Simulation summary

Calculations on a Te interstitial in Ta₆O₁₃(TeO₃)₂ [No. 176] with DD-RSH-CAM (remark: further charges may be stable) yield a (2-/-) defect level above the top of the valence band of 3.76 eV and a (2-/-) defect level below the bottom of the conduction band of 1.52 eV. With DFT-r2SCAN, we obtain for NbC6 [R-3m] a volume per atom of 8.0 Å^3/atom. Calculations on potassium sodium lead fluoride (KNaPb₂F₆) [No. 14] with DFT-r2SCAN yield a volume per atom of 17.4 Å^3/atom. With r²SCAN with HSE06 band edges, we obtain for a Nb substitutional on Hf in hafnium titanium oxide (Hf₇TiO₁₆) [No. 1] (crystallographic site 1a located at 0.48, 0.48, 0.5) (remark: further charges may be stable) a N_unpaired (q = +1) of 0.00 and a N_unpaired (q = 0) of 1. With DFT-r2SCAN, we obtain for La2Cu2S5 [P42/m] a D(E) averaged from about 0.4 eV below to about 0.4 eV above EF of 0.329 states/eV per atom, a Hill shear modulus of 22.89 GPa, a Hill-averaged Young's modulus of 62.09 GPa, an elastic constant C11 of 103.5 GPa, an elastic constant C12 of 54.99 GPa and an elastic constant C13 of 47.52 GPa. Calculations on HBO2 [P21/c] with r²SCAN+rVV10 yield an n-type DOS effective mass of 0.57 m₀, an effective DOS Nc (T = 300 K) of 1.1e+19 per cm³, an energy separation to the next conduction band of 0.50 eV, an effective mass of a hole (m*h) of 14 m₀, a valence-band density-of-states effective mass of 18 m₀ and a Nv at 300 K of 1.8e+21 per cm³. With r²SCAN+U, we obtain for copper manganese fluoride (CuMnF₆) [No. 148] a bulk/shear modulus ratio of 1.37, a longitudinal sound velocity of 4.35 km/s, a S-wave velocity VS of 2.65 km/s, a mean sound velocity vm of 2.92 km/s, a Debye temp. of 386 K and a κL,min of 1.1 W/(m·K). With r²SCAN+rVV10, we obtain for the (010) facet of C₇H₉Cl₄Hg₂NO [No. 2] (terminated by H (out of CNH₂), with H, C (out of 3 C), a half layer of C, H, H, CH, a half layer of C, 2 C (out of 3 C), H, CNH (out of CNH₂) and O beneath) a direction-averaged surface stress (tensile positive) of 0.0 N/m. With DFT (LDA), we obtain for UAsS [P4/nmm] (remark: doubtful: it includes the strain energy of another functional's geometry) a heat of formation of -1.15 eV/atom. Calculations on intermetallic Y₆Ni₂In [No. 71] with DFT-r2SCAN yield a reflectance at 450 nm of 48 %, a reflectance at 550 nm of 52 %, a reflectance at 633 nm of 57 % and a reflectance at 650 nm of 58 %. Calculations on MnCrO₄ (manganese chromate) [No. 63] with r²SCAN+U (remark: without LO-TO splitting) yield a maximum zone-center phonon frequency (no LO-TO splitting) of 948 cm⁻¹. Calculations on the (211) surface of In2AsP [I-42d] with r²SCAN+rVV10 yield a surface energy of 0.89 J m⁻². Calculations on intermetallic Na₃Hg₂ [No. 136] with DFT-r2SCAN yield a visible light transmission (VLT) through a 10 nm film of 58 %, a spectral width of the hyperbolic regime of 0.00 eV and an average interband contribution to Im(ε) in the 800–2500 nm range of 36. Calculations on WP2 [C2/m] (-3% uniaxial strain along [100]) with DFT-HSE06 yield a D(E) averaged from about 0.2 eV below to about 0.2 eV above EF of 0.158 states/eV per atom, an E_strain of 18.54 meV per atom and a tension-positive uniaxial stress of -13.95 GPa. With r²SCAN+rVV10, we obtain for LiPbSb [P4/nmm] an in-plane (ab) electron effective mass of 0.41 m₀ and an electron effective mass along c of 0.080 m₀. Calculations on intermetallic DyMn₄Al₈ [No. 139] with DFT-r2SCAN yield a N_5d(EF) of Dy in states/(eV·Dy atom) of 0.29, a N_3d(EF) of Mn in states/(eV·Mn atom) of 0.51 and a N_3p(EF) of Al in states/(eV·Al atom) of 0.12.